Formula & Space group & System & Functional & Remark & Mean distance between the barium site and the 9 closest atoms [Å] \\
\hline
BaC$_{2}$ & C2/m & using the CaC$_{2}$ cell parameters & DFT (r2SCAN) & doubtful: a control may not isolate what it is meant to, or may not be quite as described & 2.786 \\